FeCu12In3 (space group P4/mmm), +4.5% uniaxial strain along [100], other dimensions held / PBEsol / mean distance to the nearest neighbour: 2.596 Å / shortest distance from Fe to its first shell of neighbours: 2.470 Å / longest distance from Fe to its first shell of neighbours: 2.741 Å
Nb(AsF₆)F₄ (space group #2) / r2SCAN+rVV10 / elastic constant (C44): 6.6 GPa / elastic constant (C55): 5.3 GPa / elastic constant (C66): 7.3 GPa / elastic constant (C14): 2.7 GPa / elastic constant (C15): -0.9 GPa / elastic constant (C16): -1.4 GPa
Cs₃AuSe₂ (space group #167) / r2SCAN+rVV10 / calculated band gap: 2.26 eV
Sc₂PdZn₆ (space group #12) / r²SCAN / states at the Fermi level per eV per atom of its element (Sc 3d): 1.04 / states at the Fermi level per eV per atom of its element (Pd 4d): 0.17 / states at the Fermi level per eV per atom of its element (Zn 3d): 0.009
LaYPd2 (space group P21/m) / r²SCAN / electrons per atom (filled shells, Pd 4d): 9.3 / band centre from the Fermi level (filled shells, Pd 4d): -3.42 eV
YBiMoO₆ (space group #163) / r²SCAN / electron mass (in the ab plane): 0.92 m_e / electron mass (along c): 0.76 m_e
Ca₄GeP (space group #123) / r²SCAN / volume: 28.4 Å³/atom
VGaF₆ (space group #148) / HSE06 / calculated band gap: 3.72 eV
Pd₄Cu₂Zn (space group #1) / r²SCAN / mean Bader basin volume (Pd): 16.0 Å³ / mean Bader basin volume (Cu): 11.0 Å³ / mean Bader basin volume (Zn): 11.2 Å³
La₂SnSb₄ (space group #115) / r2SCAN+rVV10 / electrons per atom (filled shells, La 5d): 2.2 / band centre from the Fermi level (filled shells, La 5d): -2.73 eV / electrons per atom (filled shells, La 4f): 0.2 / band centre from the Fermi level (filled shells, La 4f): -1.79 eV / electrons per atom (filled shells, Sn 5s): 1.7 / band centre from the Fermi level (filled shells, Sn 5s): -7.13 eV
ZnSe₂ (space group #113) / r²SCAN / bulk modulus: 19 GPa
MgHgZn₂S₄ (space group #115) / HISS / lowest optical phonon at the zone centre (negative if imaginary): 40.63 cm⁻¹